Computed values

V3Fe2 in P4/mmm was studied in r2SCAN meta-GGA, where its magnetic moment equals 1.33 μB per formula unit.
Within r2SCAN+U, MnF3 in P312 (remark: the magnetic order is undecided) is found to have a total spin moment per formula unit of 4.0 μB.
Within HSE06 hybrid DFT, CeSc3In4(BO3)8 in R-3 (remark: the magnetic order is undecided) is found to have a net magnetic moment per f.u. of 1.00 μ_B.
ScTiVO4 in P4_1 was studied in r2SCAN+U, where its magnetic moment equals 0.00 μB/formula unit.